Computed values

We ran r2SCAN on TaCoGe2 (P4/nmm) and found that its D(E) averaged from about 0.2 eV below to about 0.2 eV above EF is 0.444 states/eV per atom, its G_Hill is 105.0 GPa, its E_VRH is 263.7 GPa, its elastic constant C11 is 296.1 GPa, its elastic constant C12 is 135.0 GPa and its elastic constant C13 is 123.1 GPa. When a (10-1) slab of Ruddlesden–Popper La4Co3O10 (P21/c) (outermost layer a half layer of Co, subsurface O) is calculated with r2SCAN, the surface energy per unit area is 1.44 J/m2.